Calculated properties

- NaSe2Ti (space group R-3m), bands: r2scan, kelvin: 600: r²SCAN+DMFT on the frontier bands at 600 K, paramagnetic paramagnetic DMFT energy gap in a low-energy model of the frontier bands 0.0 eV, single-axis long-lived local moment of the paramagnetic phase with the frontier bands treated in DMFT 0.7 μ_B